compound, symmetry, method, result
Sc2Cr3O12, Fmm2, r2SCAN+rVV10, conventional cell volume 898.3 Å³; number of formula units Z 4; volume per atom 13.21 Å³
BaSrZr2O6, Pmm2, DFT (PBE), conventional cell volume 150.2 Å³; number of formula units Z 1; volume per atom 15.02 Å³
Hf3Zr2VN6, P3m1, DFT (PBEsol), conventional cell volume (Z = 1) 132.7 Å³; volume per atom 11.06 Å³
AgGaClBr3, P1, PET-OMat-S (machine-learned potential), conventional cell volume (6 atoms) 215.7 Å³
Ga2AlI5, P21/c, DFT (r2SCAN), conventional cell volume 1396 Å³; number of atoms in the cell 32
Ga4AlBAs6, P3m1, DFT (r2SCAN), conventional cell volume (12 atoms) 255.5 Å³
NdPd2Si, Pnma, DFT (r2SCAN), conventional cell volume 296.0 Å³; number of atoms in the cell 16
V4GaPb, P4/mmm, MS-PBEl, conventional cell volume (6 atoms) 91.06 Å³; volume per atom 15.18 Å³